We ran r2SCAN+rVV10 on ThCoI (P-3m1, #164) and found that its shortest Co–Co distance is 2.31 Å, its nearest-neighbour bond length d(Co–Th) is 2.95 Å and its nearest-neighbour bond length d(Th–I) is 3.30 Å.

We ran r2SCAN+rVV10 on Sn3CaBr8 (R-3m, #166) and found that its nearest-neighbour bond length d(Ca–Br) is 2.90 Å and its nearest-neighbour bond length d(Sn–Br) is 2.99 Å.

When FeI2 (C2/m) is calculated with r2SCAN+U+rVV10, the nearest-neighbour bond length d(Fe–I) is 2.81 Å.

When Ag3Pd6Fe (P21/m, #11) is calculated with r²SCAN, the nearest-neighbour bond length d(Fe–Pd) is 2.60 Å, the shortest Pd–Pd distance is 2.68 Å and the nearest-neighbour bond length d(Pd–Ag) is 2.77 Å.

When ZnCuLa (Pmma, #51) is calculated with r²SCAN, the nearest-neighbour bond length d(Cu–Zn) is 2.56 Å and the nearest-neighbour bond length d(La–Cu) is 3.10 Å.

We ran r²SCAN on Yb2Ba3O5Te (P4/mmm, #123) and found that its nearest-neighbour bond length d(Yb–O) is 2.08 Å, its nearest-neighbour bond length d(Ba–O) is 2.72 Å and its nearest-neighbour bond length d(Ba–Te) is 3.65 Å.

We ran r²SCAN on Cu2In2O5 (P2/c) and found that its nearest-neighbour bond length d(Cu–O) is 1.92 Å and its nearest-neighbour bond length d(In–O) is 2.13 Å.

We ran r²SCAN on OsLaBa2O6 (Fm-3m, #225) and found that its nearest-neighbour bond length d(Os–O) is 1.96 Å, its nearest-neighbour bond length d(La–O) is 2.34 Å and its nearest-neighbour bond length d(Ba–O) is 3.05 Å.